First-principles data

According to PET-OMat-S+D3(BJ) (machine-learned potential), CGe2Si5 (space group I-42m, tetragonal) (+1.5% shear deformation between [110] and [001]) has a min. optical phonon freq. at Γ (imag. as negative) of 139.7 cm⁻¹. At the PET-OMAD-S (machine-learned potential) level, intermetallic AgCu5 (space group P4/mmm, tetragonal) shows a min. optical phonon freq. at Γ (imag. as negative) of 80.77 cm⁻¹. According to HISS+SOC, the cesium lead chloride Cs2PbCl6 (space group P-3m1, trigonal) has a min. optical phonon freq. at Γ (imag. as negative) of 36.43 cm⁻¹. According to SevenNet-l3i5 (machine-learned potential), BeZnGe2Sb4 (space group I-4, tetragonal) has a min. optical phonon freq. at Γ (imag. as negative) of 41.70 cm⁻¹. According to EAM (force field), L12 PtCo3 has a min. optical phonon freq. at Γ (imag. as negative) of 150.4 cm⁻¹. At the HSE06 hybrid DFT level, Ba2Ta2O7 (space group Imma) (on the lattice of Ba2Bi2O7) shows a min. optical phonon freq. at Γ (imag. as negative) of -244.2 cm⁻¹. According to SOGGA11, the chromium nitride CrN2 (space group P6_3/mmc, hexagonal) has a min. optical phonon freq. at Γ (imag. as negative) of 210.1 cm⁻¹. According to HSE06 hybrid DFT, Ba2Te2SeS (space group P1, triclinic) (+1.2% (001) biaxial strain) has a min. optical phonon freq. at Γ (imag. as negative) of 32.74 cm⁻¹. At the DFT (PBEsol) level, the sodium zinc oxide Na2ZnO2 (space group R-3m, rhombohedral) shows a min. optical phonon freq. at Γ (imag. as negative) of 97.90 cm⁻¹. According to r2SCAN meta-GGA, intermetallic Ti6Nb2VZn3 (space group Cmmm, orthorhombic) (+2.4% equibiaxial strain in (001), other strain components zero) has a min. optical phonon freq. at Γ (imag. as negative) of 37.29 cm⁻¹. At the HSE06 hybrid DFT level, MgCdGe2As4 (space group I-4, tetragonal) (pressurized to 3 GPa) shows a min. optical phonon freq. at Γ (imag. as negative) of 54.03 cm⁻¹. According to DFT (PBEsol), the rubidium indium lutetium sulfide Rb2InLuS4 (space group P2/m, monoclinic) has a min. optical phonon freq. at Γ (imag. as negative) of 56.36 cm⁻¹, a mean high-frequency relative permittivity of 5.570 and a zero-frequency electronic refractive index (directional average) of 2.360. At the r2SCAN meta-GGA level, Ga3B2As5 (space group I-4m2, tetragonal) shows a min. optical phonon freq. at Γ (imag. as negative) of 66.40 cm⁻¹, an orientation-averaged phonon thermal conductivity at room temperature of 26.74 W/mK, a 300 K lattice thermal conductivity (LTC) transverse to the c axis of 31.51 W/mK and a lattice thermal conductivity (κxx + κyy + κzz)/3 at room temperature with one isotope per element of 27.74 W/mK. According to PET-OMat-S (machine-learned potential), intermetallic ZrIrZnIn (space group F-43m, cubic) (+2% axial strain along [110] at fixed cross-section) has a min. optical phonon freq. at Γ (imag. as negative) of 83.63 cm⁻¹. At the PET-MAD-S 1.6 (machine-learned potential) level, Mg2BeHg3Se3Te3 (space group Cm) shows a min. optical phonon freq. at Γ (imag. as negative) of 25.39 cm⁻¹. At the HSE06 hybrid DFT level, intermetallic Sc2Mn3Ir (space group R-3m, rhombohedral) (remark: doubtful: it relaxed to a cell whose proportions differ from the given one's by over 8%) shows a min. optical phonon freq. at Γ (imag. as negative) of 30.20 cm⁻¹. According to PET-OMat-S (machine-learned potential), Sr2PtP (space group Amm2) has a min. optical phonon freq. at Γ (imag. as negative) of 63.23 cm⁻¹. At the r2SCAN+D3(BJ) level, C7H5IO2 (space group P21) (at 3 GPa) shows a min. optical phonon freq. at Γ (imag. as negative) of 38.55 cm⁻¹. At the DFT (PBEsol) level, fluorite-type NiSi2 (uniaxial strain ∥ [110]: +2%) shows a min. optical phonon freq. at Γ (imag. as negative) of 297.7 cm⁻¹, an e-ph coupling constant of 0.273 and a conduction-electron mean free path at room temperature of 13.31 nm. According to DFT (PBEsol), Cu2InGaSe2Te2 (space group C2, monoclinic) (-1.5% (001) biaxial strain) has a min. optical phonon freq. at Γ (imag. as negative) of 50.97 cm⁻¹. According to DFT (PBEsol), intermetallic YPd2Ga (space group Fm-3m, cubic) has a min. optical phonon freq. at Γ (imag. as negative) of 79.26 cm⁻¹. According to DFT (PBEsol), CdSnAs2 (space group P-4m2) has a min. optical phonon freq. at Γ (imag. as negative) of 42.61 cm⁻¹, an orientation-averaged phonon thermal conductivity at room temperature of 8.680 W/mK, a 300 K lattice thermal conductivity (LTC) transverse to the c axis of 9.137 W/mK, a phonon thermal conductivity along the c-axis at room temperature of 7.766 W/mK and a lattice thermal conductivity (κxx + κyy + κzz)/3 at room temperature with one isotope per element of 8.897 W/mK. When CdSnAs2 (I-42d) is measured, the thermal conductivity is 4 W/(m K) (298 K). When CdSnAs2 (chalcopyrite, I-42d) is measured, the thermal conductivity is 4 W/(m K) (300 K). At the r2SCAN meta-GGA level, the calcium aluminum fluoride CaAlF6 (space group Fm-3m, cubic) (uniaxial strain ∥ [111]: +0.75%) shows a min. optical phonon freq. at Γ (imag. as negative) of 37.36 cm⁻¹. At the r2SCAN meta-GGA level, the hafnium titanium nitride Hf2TiN2 (space group R-3m, rhombohedral) shows a min. optical phonon freq. at Γ (imag. as negative) of 87.53 cm⁻¹.